crystal; symmetry; functional; remark; net magnetic moment [μB/atom]
Sr2Fe2OSe2F2; I4/mmm, #139; HSEsol; -; 0.9
double perovskite Sr2LuNbO6; -; r2SCAN meta-GGA; -; 0.0
Ti2Zn3Si; P4/mmm, #123; r2SCAN meta-GGA; the magnetic order is undecided; 0.1
K3Na3Bi2; P-3m1, #164; r²SCAN+rVV10; -; 0.0
La2Zr2O7; C2/m; r2SCAN meta-GGA; -; 0.0
Ag3Cl5F; P-1; r²SCAN+rVV10; -; 0.0
Th3ZrC4; R-3m, #166; HSE06 hybrid DFT; -; 0.0
TaVCo2Sn2; Pm, #6; r2SCAN meta-GGA; -; 0.0
MnFe4Ge6; C2, #5; r2SCAN meta-GGA; the magnetic order is undecided; 0.3
Na2Cr2US6; C2/m, #12; r2SCAN meta-GGA; -; 0.7
Ce3FeAlS7; P63; r2SCAN meta-GGA; -; 0.0
BaMn2Sb2; I4/mmm, #139; vdW-DF2; in its own antiferromagnetic order; 0.0